rock salt-structured KCl(001) covered by Ru(0001) by r2SCAN+rVV10 with HSE06 band edges → n-type Schottky barrier 2.75 eV
SrGa4(101) on top of Au2O3(100) by r2SCAN+rVV10 with HSE06 band edges (remark: this method failed a lab check: a barrier's change between two metals on one substrate) → n-type Schottky barrier 0.943 eV, p-type Schottky barrier 1.56 eV
ZrNi3(10-11) on top of BAs(110) by r2SCAN+rVV10 with HSE06 band edges (remark: this method failed a lab check: a barrier's change between two metals on one substrate) → n-type Schottky barrier 1.28 eV, p-type Schottky barrier 0.473 eV
DyH2(111) on top of AlN(10-10) by r2SCAN+rVV10 with HSE06 band edges (remark: this method failed a lab check: a barrier's change between two metals on one substrate; 4f levels left out) → n-type Schottky barrier 1.73 eV, p-type Schottky barrier 3.91 eV
rock salt-structured LiF(001) covered by Cu(111) by r2SCAN+rVV10 with HSE06 band edges → n-type Schottky barrier 6.80 eV
MgPd(111) on top of Cu2CdSiSe4(010) by r2SCAN+rVV10 with HSE06 band edges (remark: this method failed a lab check: a barrier's change between two metals on one substrate) → n-type Schottky barrier 0.544 eV, p-type Schottky barrier 1.03 eV
Li(110) on top of CrN(100) by r2SCAN+rVV10 with HSE06 band edges (remark: this method failed a lab check: a barrier's change between two metals on one substrate) → n-type Schottky barrier 0.63 eV, p-type Schottky barrier 0.99 eV
Lu5Si3/SiGe(100) by r2SCAN with HSE06 band edges → n-type Schottky barrier 0.217 eV, p-type Schottky barrier 0.817 eV
W(110) on BaO(001) (rock salt structure) by r2SCAN+rVV10 with HSE06 band edges → n-type Schottky barrier 0.55 eV
VN(100) on top of PdS(001) by r2SCAN+rVV10 with HSE06 band edges (remark: this method failed a lab check: a barrier's change between two metals on one substrate) → n-type Schottky barrier -0.0950 eV, p-type Schottky barrier 0.976 eV
Ti2GaC(0001) on top of MgO(100) by r2SCAN+rVV10 with HSE06 band edges (remark: this method failed a lab check: a barrier's change between two metals on one substrate) → n-type Schottky barrier 2.31 eV, p-type Schottky barrier 4.38 eV
VTe2/ML α-In2Se3 (tetrahedral In down) contact by r2SCAN+rVV10 with HSE06 band edges (remark: this method failed a lab check: a barrier's change between two contacts, against spectra) → n-type Schottky barrier 0.865 eV, p-type Schottky barrier 0.673 eV
Fm-3m Pd(100) on P-4m2 InGaAs2(001) [zincblende (100)] by r2SCAN+rVV10 with HSE06 band edges (remark: this method failed a lab check: a barrier's change between two metals on one substrate) → n-type Schottky barrier 0.19 eV, p-type Schottky barrier 0.37 eV
Ni2P on AlN(10-10) by r2SCAN with HSE06 band edges (remark: this method failed its lab check) → n-type Schottky barrier 2.73 eV, p-type Schottky barrier 2.88 eV
Fm-3m Au(111) on P-3m1 TiS2(0001) by r2SCAN+rVV10 with HSE06 band edges (remark: this method failed a lab check: a barrier's change between two metals on one substrate) → n-type Schottky barrier 0.270 eV, p-type Schottky barrier 0.345 eV
a-Al2Zr2O7/GaN insulator-semiconductor interface by r2SCAN with hybrid band edges (remark: a learned potential made the glass; this method failed a lab check: barrier for electrons) → conduction band offset (Al2Zr2O7 relative to GaN) 1.88 eV